Simulation summary

We ran DFT-r2SCAN on Y2Zr4O11 [Cm] and found that its volume of the unit cell (Z = 2) is 415.1 Å³.

When K2WSe4 [Pnma] is calculated with DFT-HSE06, the volume of the unit cell is 927.6 Å³ and the number of atoms in the cell is 28.

We ran MACE-MPA-0 (machine-learned potential) on Li4MgHg3 [Im-3m] and found that its volume of the unit cell is 293.4 Å³ and its number of formula units Z is 2.

When InMoO3 [R-3] is calculated with r2SCAN+U, the volume of the unit cell (hexagonal axes) is 374.7 Å³ and the number of atoms in the cell is 30.